Simulation summary

- amorphous Si<sub>18.5</sub>Al<sub>8.9</sub>B<sub>6.3</sub>Mg<sub>3.3</sub>O<sub>63</sub>: r²SCAN (remark: a learned potential made the glass) low-frequency dielectric constant 5.344
- amorphous Sn<sub>23.2</sub>W<sub>6</sub>In<sub>2.5</sub>O<sub>68.3</sub>: r²SCAN (remark: a learned potential made the glass) low-frequency dielectric constant 12.253
- amorphous Zr77Al12Ti11 oxide: r²SCAN (remark: a learned potential made the glass) low-frequency dielectric constant 21.556
- amorphous Sn<sub>23.3</sub>Ga<sub>9.7</sub>Zn<sub>2.9</sub>O<sub>64.1</sub>: r²SCAN (remark: a learned potential made the glass) low-frequency dielectric constant 13.172